First-principles data

Cr2MnZn (P4mm) / r2SCAN / interband ε_2 at 0.5 eV: 4.7 / interband ε_2 at 0.75 eV: 14 / interband ε_2 at 1 eV: 15 / interband ε_2 at 1.25 eV: 16 / interband ε_2 at 1.5 eV: 20 / interband ε_2 at 2 eV: 16